DFT results

Formula  Symmetry  Theory  Result
Zr3SiO8  I-42m, tetragonal  r2SCAN  conventional cell volume 257.8 Å³; number of atoms in the cell 24
HfSiO4  Cmmm  SevenNet-l3i5 (machine-learned potential)  unit cell volume 124.1 Å³; number of formula units Z 2
LaInPo2  Amm2, orthorhombic  HSE06  unit cell volume (8 atoms) 266.4 Å³
InBNP  P3m1  r2SCAN  volume of the conventional unit cell (Z = 1) 55.54 Å³; volume per atom 13.88 Å³
K6PdTe2  P-62m, hexagonal  r2SCAN  cell volume V (Z = 1) 349.0 Å³
A15 Ti3Pd  -  PET-OMAD-S (machine-learned potential)  unit cell volume (8 atoms) 124.6 Å³
Rb2ZnPdF6  Fm-3m, cubic  r2SCAN  unit-cell volume (Z = 4) 596.8 Å³; volume per atom 14.92 Å³
Li2Hf(OH)6  R-3  r2SCAN+rVV10  volume of the conventional unit cell (hexagonal axes) 356.8 Å³; number of formula units Z 3; volume per atom 7.930 Å³